DFT results

Q: What does HSE06 + spin-orbit coupling give for holes in rhombohedral LaGaO3 (R-3c)?
A: The Seebeck coefficient at 600 K (doping 1e+18 per cm³) is 829 μV/K, the Seebeck coefficient at 600 K (doping 1e+19 per cm³) is 631 μV/K, the Seebeck coefficient at 600 K (doping 1e+20 per cm³) is 433 μV/K and the Seebeck coefficient at 600 K (doping 1e+21 per cm³) is 238 μV/K.

Task: estimate the r2SCAN + spin-orbit coupling result for p-type transport in monoclinic Cu2HgSnSeS3 (Cm, monoclinic) (remark: The undoped crystal's own electrons and holes change the coefficient by 10 μV/K or more up to 10¹⁹ per cm³ at 300 K, up to 10²⁰ at 600 K and up to 10²⁰ at 900 K, and the second set's often at heavier doping and lower temperature too. Those values, of which some even have their sign reversed, hang on the gap, and on giving electrons and holes the same relaxation time. r2SCAN usually makes a gap too narrow. HSE06 gives these bands a gap of 0.62 eV).
Answer: Seebeck coefficient at 600 K (doping 1e+18 per cm³) -45 μV/K, Seebeck coefficient at 600 K (doping 1e+19 per cm³) 12 μV/K, Seebeck coefficient at 600 K (doping 1e+20 per cm³) 238 μV/K and Seebeck coefficient at 600 K (doping 1e+21 per cm³) 124 μV/K

Task: estimate the r2SCAN + spin-orbit coupling result for holes in AgCu(BF4)2 (P-3m1) (remark: The undoped crystal's own electrons and holes change the coefficient by 10 μV/K or more up to 10¹⁹ per cm³ at 600 K and up to 10²⁰ at 900 K, and the second set's often at heavier doping and lower temperature too. Those values, of which some even have their sign reversed, hang on the gap, and on giving electrons and holes the same relaxation time. r2SCAN usually makes a gap too narrow. HSE06 gives these bands a gap of 3.28 eV; The holes are so heavy that they may hop rather than move in bands, which the calculation assumes).
Answer: Seebeck coefficient at 600 K (doping 1e+19 per cm³) 658 μV/K, Seebeck coefficient at 600 K (doping 1e+20 per cm³) 477 μV/K and Seebeck coefficient at 600 K (doping 1e+21 per cm³) 276 μV/K

Q: What does r2SCAN + spin-orbit coupling give for n-type conduction in cubic CaRh2O4 (Fd-3m, cubic)?
A: The Seebeck coefficient at 600 K (doping 1e+18 per cm³) is -745 μV/K, the Seebeck coefficient at 600 K (doping 1e+19 per cm³) is -546 μV/K, the Seebeck coefficient at 600 K (doping 1e+20 per cm³) is -350 μV/K and the Seebeck coefficient at 600 K (doping 1e+21 per cm³) is -164 μV/K.

Task: estimate the r2SCAN + spin-orbit coupling result for p-type transport in hexagonal YScO3 (P63/mmc, hexagonal).
Answer: Seebeck coefficient at 600 K (doping 1e+18 per cm³) 764 μV/K, Seebeck coefficient at 600 K (doping 1e+19 per cm³) 566 μV/K, Seebeck coefficient at 600 K (doping 1e+20 per cm³) 371 μV/K and Seebeck coefficient at 600 K (doping 1e+21 per cm³) 197 μV/K

Task: estimate the HSE06 + spin-orbit coupling result for n-type conduction in orthorhombic La3InO6 (Cmc21, orthorhombic).
Answer: Seebeck coefficient at 600 K (doping 1e+18 per cm³) -505 μV/K, Seebeck coefficient at 600 K (doping 1e+19 per cm³) -310 μV/K and Seebeck coefficient at 600 K (doping 1e+20 per cm³) -134 μV/K

Task: estimate the r2SCAN + spin-orbit coupling result for holes in Cu2InAlSe3S (P1) (remark: The undoped crystal's own electrons and holes change the coefficient by 10 μV/K or more up to 10¹⁹ per cm³ at 900 K, and the second set's often at heavier doping and lower temperature too. Those values hang on the gap, and on giving electrons and holes the same relaxation time. r2SCAN usually makes a gap too narrow. HSE06 gives these bands a gap of 1.55 eV).
Answer: Seebeck coefficient at 600 K (doping 1e+18 per cm³) 707 μV/K, Seebeck coefficient at 600 K (doping 1e+19 per cm³) 512 μV/K, Seebeck coefficient at 600 K (doping 1e+20 per cm³) 319 μV/K and Seebeck coefficient at 600 K (doping 1e+21 per cm³) 152 μV/K

Task: estimate the HSE06 + spin-orbit coupling result for p-type transport in triclinic VSbO2F6 (P-1, triclinic) (remark: The holes are so heavy that they may hop rather than move in bands, which the calculation assumes).
Answer: Seebeck coefficient at 600 K (doping 1e+18 per cm³) 776 μV/K, Seebeck coefficient at 600 K (doping 1e+19 per cm³) 578 μV/K, Seebeck coefficient at 600 K (doping 1e+20 per cm³) 378 μV/K and Seebeck coefficient at 600 K (doping 1e+21 per cm³) 170 μV/K